| formula | space group | method | remark | result |
|---|---|---|---|---|
| AcFeO$_{6}$ReSr | P4/mmm, #123 | r2SCAN+U | - | cell volume 254.0 Å³; number of atoms in the cell 20; volume per atom 12.70 Å³ |
| O$_{6}$Pb$_{2}$TiZr | Pmm2, #25 | SevenNet-0 (machine-learned potential) | - | cell volume 145.0 Å³; number of atoms in the cell 10 |
| HfPTi$_{2}$ | Cmcm, #63 | r2SCAN | - | cell volume (Z = 4) 264.8 Å³ |
| Al$_{8}$Ga$_{4}$La$_{2}$PdPt | I4/mmm, #139 | rMS-RPBEl | doubtful: the cell isn't fully relaxed | cell volume 611.2 Å³; number of atoms in the cell 32 |
| Cr$_{2}$Ru | Fd-3m, #227 | r2SCAN | - | cell volume (24 atoms) 289.7 Å³ |
| AgLaTe$_{2}$ | P3m1, #156 | r2SCAN+rVV10 | - | cell volume (4 atoms) 135.4 Å³ |
| HgMgSeTe | Cm, #8 | HSE06 | - | cell volume 498.1 Å³; number of formula units Z 4 |
| Co$_{2}$FeSn$_{3}$ | Cmmm, #65 | PBEsol | not the ground state | cell volume 199.2 Å³; number of atoms in the cell 12 |
| ordered TiSi$_{1.5}$Ge$_{0.5}$ | C2, #5 | PBE | - | cell volume (12 atoms) 175.8 Å³; volume per atom 14.65 Å³ |
| Bi$_{2}$Cs$_{4}$SnTe$_{2}$Zn | P-4m2, #115 | HSE06 | - | cell volume 428.4 Å³; number of formula units Z 1 |
| As$_{31}$Be$_{8}$Cd$_{8}$PSi$_{16}$ | P1, #1 | r2SCANh | - | cell volume (64 atoms) 1355 Å³ |
| PtRhSi | F-43m, #216 | LDA | - | cell volume 173.3 Å³; number of formula units Z 4; volume per atom 14.44 Å³ |
| Ag$_{2}$F$_{6}$Si | Fm-3m, #225 | SevenNet-0 (machine-learned potential) | - | cell volume 491.0 Å³; number of atoms in the cell 36 |
| TaAlSi | P3212 | PET-OMAD-S (machine-learned potential) | - | cell volume (Z = 3) 137.2 Å³ |
| As$_{4}$Fe$_{3}$Pt | Pm, #6 | r2SCAN | - | cell volume 122.8 Å³; number of formula units Z 1 |
| CsK4Cl5 | C2/m | r2SCAN+rVV10 | - | cell volume 1412 Å³; number of atoms in the cell 40; volume per atom 35.31 Å³ |
| AlMoNbTi | P4mm, #99 | r2SCAN | - | cell volume 65.60 Å³; number of formula units Z 1 |
| Ge$_{6}$Si$_{5}$Sn | P-4m2, #115 | r2SCAN | - | cell volume 270.0 Å³; number of atoms in the cell 12; volume per atom 22.50 Å³ |
| Li2MgSnSe4 | P2/m | PBEsol | - | cell volume 163.5 Å³; number of atoms in the cell 8 |
| SSb$_{4}$Y$_{5}$ | I4/m, #87 | r2SCAN | - | cell volume (Z = 2) 564.0 Å³ |
| GeO$_{8}$Si$_{2}$Sn | Pm, #6 | r2SCAN | - | cell volume 110.5 Å³; number of formula units Z 1 |
| Zr2Ta | P3m1 | PET-MAD-S 1.6 (machine-learned potential) | - | cell volume 252.8 Å³; number of formula units Z 4; volume per atom 21.07 Å³ |
| GeSc2S4 | Cmme | PET-OMAD-S (machine-learned potential) | - | cell volume 556.2 Å³; number of formula units Z 4 |
| Co$_{2}$Nb | Immm, #71 | PBEsol | - | cell volume 75.13 Å³; number of formula units Z 2 |